## SnTa₆Sb in Pm3̄
DFT-PBEsol results
direction-averaged CLTE at room temperature: 7.004 10⁻⁶/K
average Grüneisen parameter at room temperature: 1.861
C_P(T = 300 K): 198.40 J/(mol K)
entropy at 298.15 K: 303.76 J/(mol K)

## ordered Ba₀.₅Sr₀.₅Cl₂ in P4/mmm
DFT-PBEsol results
direction-averaged CLTE at room temperature: 22.71 10⁻⁶/K
average Grüneisen parameter at room temperature: 1.799
C_P(T = 300 K): 74.94 J/(mol K)
entropy at 298.15 K: 118.41 J/(mol K)